DFT results

titanium tin sulfide TiSn3S8 in R-3m, +2% biaxial strain in the (11-20) plane / DFT-r2SCAN / lattice strain perpendicular to the (11-20) planes -1.010 %
ordered Ca2NCl0.5I0.5 in R-3m, +2.4% biaxial strain in the (11-20) plane / DFT-HSE06 / lattice strain perpendicular to the (11-20) planes -1.051 %
LaPbSbO6 in P312, -1% biaxial strain in the (11-20) plane / DFT-r2SCAN / lattice strain perpendicular to the (11-20) planes 0.981 %
MgHg3S4 in R3m, +4.5% biaxial strain in the (11-20) plane / DFT-r2SCAN / lattice strain perpendicular to the (11-20) planes -4.223 %